CH₆N₈O₅ (space group #11) | r²SCAN+rVV10 | E_form -0.21 eV atom⁻¹
Cs₃Au₂Cl₃IBr (space group #119) | PET-MAD-S 1.6 (machine-learned potential) | E_form -1.31 eV atom⁻¹
WV2C (space group Cmcm) | PET-OMat-S (machine-learned potential) | E_form -0.27 eV atom⁻¹
LiZnNO4 (space group I-4) | r²SCAN+rVV10 | E_form -1.00 eV atom⁻¹
Cs2LiNp3O12 (space group R-3m) | DFT (r2SCAN) | E_form -2.61 eV atom⁻¹
CaHf₁₅O₃₁ (space group #1) | DFT (r2SCAN) | E_form -3.74 eV atom⁻¹
Sr₂Ca₂Sb₂S (space group #139) | r²SCAN+rVV10 | E_form -1.58 eV atom⁻¹
LaHBrI (space group P63mc) | r²SCAN+D3(BJ) | E_form -1.85 eV atom⁻¹
C5H8O5Zn (space group P21/c) | r²SCAN+rVV10 | E_form -0.75 eV atom⁻¹
AgInSn (space group #46) | DFT (r2SCAN) | E_form 0.05 eV atom⁻¹
TaW4GeB2 (space group I4/mcm) | DFT (r2SCAN) | E_form -0.23 eV atom⁻¹
ordered Mg₀.₄Cd₀.₄Zn₀.₂S₀.₆Se₀.₄ (space group #8) | DFT-PBEsol | E_form -0.92 eV atom⁻¹
ordered ZnTe₀.₇₅Se₀.₂₅ (space group #215) | r²SCAN+D3(BJ)-ATM | E_form -0.60 eV atom⁻¹
C₁₀H₁₂CuN₄O₄ (space group #14) | r²SCAN+rVV10 | E_form -0.29 eV atom⁻¹
BaSrHgAs2 (space group Cmc21) | r²SCAN+rVV10 | E_form -1.11 eV atom⁻¹
AlWCN (space group #156) | DFT-PBEsol | E_form -0.25 eV atom⁻¹
Ba2Cu2O3 (space group C2/m) | DFT (r2SCAN) | E_form -1.83 eV atom⁻¹
ordered Ga₀.₅Al₁.₅NSb (space group #115) | SCAN+rVV10 | E_form -0.64 eV atom⁻¹
RuIrPd2 (space group R3m) | DFT (r2SCAN) | E_form 0.05 eV atom⁻¹
Sc₃AuC (space group #140) | DFT (r2SCAN) | E_form -0.76 eV atom⁻¹
B₂Al₂P₃Sb (space group #8) | PBEsol+D3 | E_form -0.17 eV atom⁻¹
PbSb2O6-type SrSb2O6 (space group P-31m) | DFT (r2SCAN) | E_form -2.08 eV atom⁻¹
NiO(OH) (space group #62) | r²SCAN+U | E_form -1.01 eV atom⁻¹ [expt.: NiO(OH) (phase not stated): formation enthalpy = -391.2 kJ/mol (298 K)]
Nb2VC3 (space group P4/mmm) | PET-OMat-S (machine-learned potential) | E_form -0.45 eV atom⁻¹
SnPtS₂Se₂ (space group #156) | r²SCAN+rVV10 | E_form -0.48 eV atom⁻¹
TlInSb₄ (space group #191), (1,1) superlattice | DFT-PBEsol | E_form 0.05 eV atom⁻¹
C₉H₉F₃N₄O₄ (space group #2) | r²SCAN+rVV10 | E_form -0.61 eV atom⁻¹
DyCu2Si2 (space group I4/mmm) | DFT (r2SCAN) | E_form -0.64 eV atom⁻¹
YHfIn₂ (space group #123) | hybrid DFT (HSE06) (remark: doubtful: it includes the strain energy of another functional's geometry) | E_form -0.27 eV atom⁻¹
SrPbIn₄I₈ (space group #82) | r²SCAN+rVV10 | E_form -0.83 eV atom⁻¹
Pd₃Te₂ (space group #63) | revTPSS | E_form -0.32 eV atom⁻¹
CsInS2 (space group R-3m) | RPA@r²SCAN | E_form -1.16 eV atom⁻¹